Calculated properties

[r2SCAN+rVV10] hexagonal CsHoS₂ [P6₃/mmc]: mean electron effective mass = 0.48 electron masses
[r2SCAN+rVV10] rhombohedral Na₂MgSnBr₆ [R3]: mean electron effective mass = 0.97 electron masses
[r2SCAN+rVV10] monoclinic C₁₀H₂₁NO₇ [P2₁]: mean electron effective mass = 6.60 electron masses
[r2SCAN+rVV10] tetragonal AsF₅ (arsenic pentafluoride) [I4/m]: mean electron effective mass = 0.98 electron masses
[rev-vdW-DF2] Xe [P63/mmc]: mean electron effective mass = 0.39 electron masses
[vdW-DF] RbKLiAs [P21/m]: mean electron effective mass = 0.17 electron masses
[rev-vdW-DF2] monoclinic ordered GeS₀.₂₅Se₀.₇₅ [Pm], uniaxial [010] strain of +2%: mean electron effective mass = 0.24 electron masses
[r²SCAN] tetragonal HgAl₂O₄ [I-4]: mean electron effective mass = 0.40 electron masses
[r2SCAN+rVV10] trigonal Li₄TlBr₅ [P3m1]: mean electron effective mass = 1.10 electron masses
[r²SCAN] BaB2HfO6 [R-3c]: mean electron effective mass = 1.20 electron masses
[r²SCAN] tetragonal CuMg₂AlSe₄ [I-42m]: mean electron effective mass = 0.19 electron masses
[r²SCAN] monoclinic Cu₄PtO₅ [P2/m]: mean electron effective mass = 3.10 electron masses
[r2SCAN+U] trigonal NaNiInCl₆ [P-31c]: mean electron effective mass = 32.00 electron masses
[r²SCAN] scheelite lutetium orthovanadate: mean electron effective mass = 2.25 electron masses
[r²SCAN] KTaO3 [Pm-3m], -0.5% biaxial strain in the (110) plane: mean electron effective mass = 0.41 electron masses [measured: unstrained KTaO3 (perovskite, Pm-3m): electron mass = 0.8 m_e (density-of-states, Seebeck coefficient)]
[r2SCAN+rVV10] orthorhombic Rb₃TlTe₂ [Ibam]: mean electron effective mass = 1.00 electron masses
[r2SCAN+U] rhombohedral SrNiF₆ [R-3]: mean electron effective mass = 6.80 electron masses
[r2SCAN+rVV10] triclinic C₉H₁₀N₄O [P-1]: mean electron effective mass = 4.20 electron masses
[r2SCAN+D3(BJ)] monoclinic ZrMo₂O₈ (zirconium molybdate) [C2/m]: mean electron effective mass = 1.01 electron masses
[vdW-DF2] monoclinic PbTiAs₂O₈ [C2/m], (010) in-plane biaxial strain of +4.5%: mean electron effective mass = 1.22 electron masses
[GGA-PBEsol] orthorhombic Rb₂PbSe₂ [Ibam]: mean electron effective mass = 1.30 electron masses
[r2SCAN+rVV10] monoclinic Sr₂SnSe₃ [C2/c]: mean electron effective mass = 0.24 electron masses
[r2SCAN+rVV10] K4CeY3Te8 [R-3m]: mean electron effective mass = 2.20 electron masses
[rVV10] monoclinic C₄H₅ClN₂O₄ [P2₁/c], pressurized to 6 GPa: mean electron effective mass = 2.22 electron masses
[r2SCAN+SOC] rhombohedral LiYPo₂ [R-3m]: mean electron effective mass = 0.40 electron masses
[r2SCAN+rVV10] tetragonal BaGa₂Te₄ [P4/nbm]: mean electron effective mass = 0.25 electron masses
[r2SCAN+D3(BJ)] As4Te3SeCl4 [P1]: mean electron effective mass = 0.60 electron masses
[r2SCAN+D3(BJ)] monoclinic ordered GaTe₀.₂₅Se₀.₂₅S₀.₅ [Cm] (remark: doubtful): mean electron effective mass = 0.22 electron masses
[r2SCAN+rVV10] monoclinic C₁₈H₁₄O₄S₃ [P2₁]: mean electron effective mass = 13.00 electron masses
[r2SCAN+rVV10] triclinic RbPH₂Cl₈ [P-1]: mean electron effective mass = 3.00 electron masses
[HLE17] HfZrN2O [I4mm] (remark: doubtful): mean electron effective mass = 0.41 electron masses
[GGA-PBEsol] tetragonal AgAlZrSe₄ [I-4]: mean electron effective mass = 0.73 electron masses